Computed values

Crystal; Symmetry; Functional; Result
orthorhombic KSnCl3 (potassium tin trichloride); P2_12_12_1; r²SCAN+rVV10; "volume of the unit cell 567.2 Å³; number of atoms in the cell 20"
tetragonal NbSiAs; P4/nmm; r2SCAN meta-GGA; "volume of the unit cell 97.05 Å³; number of formula units Z 2; volume per atom 16.18 Å³"